DFT results

## KSn2Cl5 (I4/mcm)
r²SCAN+rVV10 results
mean phonon frequency ⟨ω⟩ for K atoms: 92 1/cm
mean phonon frequency ⟨ω⟩ for Sn atoms: 82 1/cm
mean phonon frequency ⟨ω⟩ for Cl atoms: 139 1/cm

## CH₆N₈O₅ (P2₁/m)
r²SCAN+rVV10 results
energy spacing of the two uppermost valence bands: 0.00 eV